formula, symmetry, method, result
LuGaYN3, Imm2, PET-OMAD-S (machine-learned potential), volume of the conventional unit cell 147.6 Å³; number of atoms in the cell 12
GaAl5As2P4, "Pm, No. 6", PET-OMAD-S (machine-learned potential), volume of the unit cell 254.1 Å³; number of formula units Z 1
Hg, "Immm, No. 71", r2SCAN, unit cell volume (6 atoms) 157.6 Å³
Al2AsBi, "R3m, No. 160", PBE, cell volume (hexagonal axes) 339.0 Å³; number of atoms in the cell 12; volume per atom 28.25 Å³
Cd2Zn5S7, R3m, Stillinger-Weber (force field), unit cell volume (hexagonal axes) 887.4 Å³; number of formula units Z 3; volume per atom 21.13 Å³
Pd4Au4Ag, "I4/mmm, No. 139", EAM (force field), unit cell volume 286.4 Å³; number of atoms in the cell 18; volume per atom 15.91 Å³
MgZnTi2O6, "Cm, No. 8", PBE, unit cell volume 239.5 Å³; number of formula units Z 2
CaV2Cl6, "P-31m, No. 162", r²SCAN+U, volume of the unit cell (Z = 1) 211.7 Å³
NiAu5In4, "C2/m, No. 12", r2SCAN, volume of the conventional unit cell (20 atoms) 408.4 Å³
In7PAs6, R3, r²SCAN+D3(BJ)-ATM, "conventional cell volume (hexagonal axes, 42 atoms) 1166 Å³; volume per atom 27.75 Å³"
GeMn3CoO7, "P63, No. 173", PBE+U, cell volume (24 atoms) 276.0 Å³
Hf2O3, "P-4m2, No. 115", r2SCAN, unit cell volume 54.85 Å³; number of atoms in the cell 5
CdPbS2, "P4/mmm, No. 123", LDA, conventional cell volume (4 atoms) 88.08 Å³
VCr2, "Cmcm, No. 63", r2SCAN, cell volume 153.6 Å³; number of atoms in the cell 12
YVNO, P4/mmm, r2SCAN, volume of the conventional unit cell (4 atoms) 49.66 Å³; volume per atom 12.41 Å³
ordered Sr0.75Ca0.25O, "Pm-3m, No. 221", LDA, volume of the unit cell 124.9 Å³; number of atoms in the cell 8
CO2, "P3121, No. 152", PBEsol, volume of the conventional unit cell (Z = 3) 64.24 Å³
Al5N3O3, Pmm2, r2SCAN, cell volume V 123.9 Å³; number of atoms in the cell 11
Ca4Rh3H12, Im-3m, r2SCAN, volume of the conventional unit cell (Z = 2) 382.7 Å³
Mn2GaAl2Ge, P4mm, PBE, unit cell volume (Z = 1) 90.45 Å³; volume per atom 15.07 Å³
WMoN2, P-6m2, PBE, unit cell volume 41.17 Å³; number of formula units Z 1
ZnAl4P4S, "P3m1, No. 156", HSE06, unit cell volume (20 atoms) 409.2 Å³
Ca2LaAl9, "R-3m, No. 166", LDA, unit cell volume (hexagonal axes) 708.2 Å³; number of atoms in the cell 36; volume per atom 19.67 Å³
CaZrPd4P4, "C2/m, No. 12", r2SCAN, volume of the unit cell (Z = 2) 321.2 Å³